Simulation summary

r2SCAN+rVV10 run on rhombohedral Ti3Ni4 (space group R-3), point defect Pt(Ti), 1/12 substitution finished: DOS within ~0.4 eV of EF = 0.751 states/eV per atom
DFT (PBEsol) run on tetragonal Y2MnZn4Ga3 (space group P-4m2) finished: formation energy = -0.36 eV atom⁻¹
PET-OMAD-S (machine-learned potential) run on rhombohedral IrPt (space group R-3m) finished: VRH shear modulus G = 147.8 GPa, Young's modulus E in the Hill approximation = 379.6 GPa, elastic tensor component C11 = 501.9 GPa, elastic tensor component C12 = 209.2 GPa, elastic tensor component C13 = 168.1 GPa, elastic tensor component C33 = 546.9 GPa
r2SCAN+rVV10 run on monoclinic Ba2GeSe4 (space group P21/m) finished: electron effective mass for density of states calculations = 0.58 m0, effective conduction band density of states (300 K) = 1.1e+19 cm^-3, energy distance from the lowest conduction band to the next = 0.44 eV, hole effective mass = 0.57 m0, density of states effective mass of holes = 1.4 m0, hole effective density of states (Nv) at 300 K = 4e+19 cm^-3
MACE-MPA-0 (machine-learned potential) run on cubic Eu2FeH6 (space group Fm-3m), biaxially strained by -1% in the (001) plane finished: softest optical mode frequency at q = 0 (negative if unstable) = 113.8 cm^-1
GW (G₀W₀@PBE) run on rhombohedral Sc4Si3GeO14 (space group R-3m) finished: calculated smallest direct gap = 6.222 eV, optical transition energy (median) = 12.05 eV
r2SCAN+rVV10 run on orthorhombic C4H9NO3 (space group P212121) finished: nitrogen electric field gradient (Vzz) = 2.66 ×10²¹ V/m², asymmetry parameter η of the N EFG tensor = 0.21, magnitude of CQ(N) = 1.31 MHz, highest nuclear quadrupole resonance frequency of nitrogen = 1.05 MHz
hybrid DFT (HSE06) run on rhombohedral BaMg(CO3)2 (space group R-3c), point defect Ba(i) (remark: further charges may be stable) finished: E(2+/+) - E_VBM = 4.27 eV, E_CBM - E(2+/+) = 2.01 eV
r2SCAN+rVV10 run on Ag3NbTe2S2 (space group Cmm2) finished: niobium electric field gradient (Vzz) = 2.83 ×10²¹ V/m², asymmetry parameter η of the Nb EFG tensor = 0.55, magnitude of CQ(Nb) = 21.9 MHz, highest nuclear quadrupole resonance frequency of niobium = 3.55 MHz, tellurium electric field gradient (Vzz) = 1.72 ×10²¹ V/m², asymmetry parameter η of the Te EFG tensor = 0.66
hybrid DFT (HSE06) run on NiPtF6 (space group P-31c) finished: calculated band gap = 4.24 eV
DFT (r2SCAN) run on tetragonal Ti2WZn (space group P4/mmm) finished: CIE L* = 81, CIELAB a* (+ red, − green) = -1, CIELAB b* = -1, C* value in CIELAB color space = 2
r2SCAN+rVV10 run on K2CdI4 (space group P21/m) finished: V/N = 41.8 Å³/atom